DFT results

WLi₄O₅ (I4/m)
functional: DFT (r2SCAN)
cell volume (Z = 2): 174.2 Å³

NbTaHf₆C₈ (C2/m)
functional: DFT (r2SCAN)
cell volume (32 atoms): 386.9 Å³

lithium thioindate (R-3m)
functional: r²SCAN+rVV10
cell volume (hexagonal axes, Z = 3): 222.3 Å³

CoFeB₂ (Pmc2₁)
functional: DFT (PBEsol)
cell volume (8 atoms): 61.46 Å³
volume per atom: 7.682 Å³

lithium metathioborate (R3m)
functional: DFT (PBEsol)
cell volume (hexagonal axes, 12 atoms): 180.4 Å³
volume per atom: 15.03 Å³

GaLiPdPt (P4mm)
functional: r²SCAN+SOC
cell volume (4 atoms): 54.45 Å³

Ca₃BaS₄ (Cmmm)
functional: MACE-MPA-0 (machine-learned potential)
cell volume: 416.9 Å³
number of formula units Z: 2

AgNa₂Sb (F-43m)
functional: DFT (r2SCAN)
cell volume (16 atoms): 353.8 Å³
volume per atom: 22.11 Å³